DFT results

Formula	Symmetry	Case	Theory	Remark	Result
AlRhRuZr(111)	F-43m	top layer Zr, then Ru	r2SCAN meta-GGA	-	E_vac − EF 2.8 eV
Hf8C5	R-3m	-	r2SCAN meta-GGA	-	unscreened Drude plasma energy 2.41 eV; energy of the lowest-lying plasmon 20.62 eV; solar energy absorption of an opaque layer 51 %; luminous transmittance of a 10 nm thick film 32 %; spectral extent of optical hyperbolicity 0.00 eV; average imaginary part of the interband relative permittivity (800–2500 nm) 28
N3Ta2Ti	Cm	-	r2SCAN meta-GGA	-	ρ(300 K) 39 μΩ cm
AgCo4Nb	F-43m	fixed NbAgCu4 cell	r2SCAN meta-GGA	doubtful	lowest zone-centre optic mode frequency (negative when imaginary) -144.7 cm-1
C6H12MnN8O4	P-1	-	r²SCAN+rVV10	-	Néel temperature 17 K; mean-field estimate of the ordering temperature 85 K; Curie-Weiss temperature θCW -86 K; magnon band width 8.8 meV
Ag3Cu2La2	C2/m	-	r2SCAN meta-GGA	-	reflectance at 450 nm 49 %; reflectance at 550 nm 57 %; reflectance at 633 nm 58 %; reflectance at 650 nm 59 %
Au2O10Se3	Cmc2_1	phosphorus-for-selenium substitution	r²SCAN+rVV10, against HSE06's band edges	-	donor ionization energy 2.21 eV; acceptor CTL w.r.t. VBM 1.93 eV; distance of the deepest charge transition level from the closer band edge 0.73 eV; peak emission energy Eem of the defect 1.40 eV; classical capture barrier 0.91 eV
O4Sb2Sr	C2/m	calculated at 600 K	r²SCAN+rVV10	-	phonon thermal conductivity 2.2 W/m-K; isotopically pure κph 2.2 W/m-K; phonon thermal conductivity κph in grains of size 100 nm 1.9 W/m-K; thermal diffusivity α (lattice only) 0.99 mm²/s; constant-volume heat capacity 2.18 MJ/(m³ K); heat-capacity-weighted anharmonic phonon linewidth as a percentage of frequency 7.2
BiCdS2Br	C2/m	Fe on Cd's site, site 2a at 0 0 0	r²SCAN with HSE06 band edges	-	N_unpaired (q = +4) 4; N_unpaired (q = +1) 5; N_unpaired (q = 0) 4; N_unpaired (q = -1) 3
BiO4Y	I4_1/a	-	HSE06 hybrid DFT	-	electronic dielectric constant 4.87; index of refraction 2.21; birefringence Δn 0.072; normal-incidence reflectance below the band gap 0.142; αel 10.6 Å³ per formula unit
BiBr6Na2Tl	R3	-	r²SCAN shifted to the HSE06 gap + SOC	-	RI (long-wavelength limit) 2.08; electronic dielectric constant 4.34; refractive index n (λ = 589 nm) 2.25; birefringence in the long-wavelength limit 0.008; birefringence Δn at 589 nm 0.010; direct-transition absorption onset at α = 1 × 10⁴ cm⁻¹ 2.59 eV
P6/mmm YCu5(10-10) on I4/mmm Sr4P2O(101)	-	-	r²SCAN+rVV10 with HSE06 band edges	this method failed a lab check: a barrier's change between two metals on one substrate	electron barrier height 0.650 eV; hole barrier height 1.26 eV